Simulation summary

In2BrCl (Pm) by GGA-PBEsol → unit cell volume 116.0 Å³, number of formula units Z 1, volume per atom 29.01 Å³
YTa3N6 (P21/c) by r²SCAN → unit-cell volume 983.2 Å³, number of atoms in the cell 80
Y4PdGa3 (Imm2) by GGA-PBEsol → volume of the conventional unit cell 364.7 Å³, number of atoms in the cell 16
Ti2Ni4P3 (Amm2) by r2SCAN+rVV10 → unit-cell volume (18 atoms) 212.2 Å³
LiAgIn2S4 (I-4) by GGA-PBEsol → unit cell volume 369.5 Å³, number of atoms in the cell 16
IrRhCu6 (P-6m2) by GGA-PBEsol → cell volume V (8 atoms) 96.39 Å³
Mg2PbZnSe4 (I-42m) by PBEsol+U → cell volume V (16 atoms) 439.0 Å³
TaN (Pm-3m) by r2SCAN+SOC → unit cell volume 75.57 Å³, number of formula units Z 3, volume per atom 12.60 Å³
Cs4Zn3CrO8 (P-4) by r²SCAN → unit cell volume 302.6 Å³, number of atoms in the cell 16
AgAl2B6 (P6/mmm) by TM → unit cell volume (9 atoms) 80.87 Å³
HfSSe (P21/m) by LDA → volume of the conventional unit cell (12 atoms) 264.4 Å³
ScCuAg2 (P4mm) by SevenNet-0 (machine-learned potential) → unit cell volume (4 atoms) 70.04 Å³
Ta6S (P-1) by r²SCAN → unit cell volume 244.7 Å³, number of formula units Z 2, volume per atom 17.48 Å³
Ca2Sn3PbTe6 (C2) by GGA-PBEsol (remark: doubtful: it relaxed to a cell whose proportions differ from the given one's by over 8%) → conventional cell volume (Z = 2) 763.3 Å³
HgZn2SeTe2 (C222) by PET-OMat-S (machine-learned potential) → volume of the unit cell 320.5 Å³, number of atoms in the cell 12
SnCuO2 (P4mm) by vdW-DF2 → conventional cell volume (4 atoms) 70.00 Å³
hcp Hf (P63/mmc) by BEEF-vdW → unit-cell volume (2 atoms) 44.93 Å³
hcp Pd (P63/mmc) by GGA-PBEsol → cell volume V 29.33 Å³, number of atoms in the cell 2, volume per atom 14.67 Å³
rock-salt InAs by GGA-PBE → unit cell volume 190.3 Å³, number of formula units Z 4
ordered Sn0.125Ge0.125Si0.75 (Pm) by LDA → volume of the conventional unit cell (8 atoms) 169.8 Å³, volume per atom 21.23 Å³
Sr2Zn2I (R-3m) by r2SCAN+rVV10 → volume of the unit cell (hexagonal axes) 458.9 Å³, number of formula units Z 3, volume per atom 30.59 Å³
Cu2MgCl4 (Fmm2) by GGA-PBEsol → unit cell volume (Z = 4) 600.8 Å³, volume per atom 21.46 Å³
Mn2CoSn (Imm2) by r²SCAN → unit cell volume 120.6 Å³, number of formula units Z 2
pyrite-type PtAs2 by GGA-PBEsol → unit cell volume (Z = 4) 214.2 Å³, volume per atom 17.85 Å³
YPtGa2Al4 (P4/mmm) by GGA-PBEsol → unit cell volume 145.3 Å³, number of atoms in the cell 8
B2 MgLa by PET-MAD-S 1.6 (machine-learned potential) → unit-cell volume (Z = 1) 63.15 Å³
SbSeS (C2/m) by PBE+D3(BJ) → unit cell volume (Z = 8) 579.0 Å³
Ti8MnWCo2 (C2/m) by GGA-PBEsol → cell volume 343.8 Å³, number of atoms in the cell 24
CaAl2Si2 (P-3m1) by r²SCAN → cell volume V (Z = 1) 105.0 Å³
Ti3Re4Si (Im-3m) by r²SCAN → unit-cell volume (16 atoms) 230.7 Å³, volume per atom 14.42 Å³
PbMn4Se2Te3 (I-4m2) by MACE-MPA-0 (machine-learned potential) → conventional cell volume (Z = 2) 644.4 Å³, volume per atom 32.22 Å³
SrOs2O6 (P-31m) by rev-vdW-DF2 → cell volume (Z = 1) 126.1 Å³